Calculated properties

[r2SCAN] NaZn4N3 (P-3m1): magnetic moment = 0.00 μB per formula unit
[r2SCAN] In7Pa3O18 (P-1): magnetic moment = 0.00 μB per formula unit
[PBE] SmThAs2S2 (Pmma) (remark: 4f moments left out): magnetic moment = 0.00 μB per formula unit
[revTPSS] B20 manganese monosilicide (P2_13): magnetic moment = 0.99 μB per formula unit
[r2SCAN] RhPt2Sn4 (R-3m): magnetic moment = 0.00 μB per formula unit
[HSE06] V3Mo3Ni2 (R32) (remark: doubtful: the cell isn't fully relaxed; another spin order may be lower): magnetic moment = 3.76 μB per formula unit
[OFR2] filled skutterudite CeFe4P12 (Im-3): magnetic moment = 0.00 μB per formula unit
[r2SCAN] rock-salt thorium monophosphide: magnetic moment = 0.00 μB per formula unit
[r²SCAN+rVV10] Li10Ca4CdSi5S20 (I222): magnetic moment = 0.00 μB per formula unit
[r2SCAN] MgCu2Zn (Fm-3m): magnetic moment = 0.00 μB per formula unit
[r²SCAN+SOC] Fe2Co (I4/mmm): magnetic moment = 7.31 μB per formula unit
[PBEsol] SrZn2Sb2 (P-3m1): magnetic moment = 0.00 μB per formula unit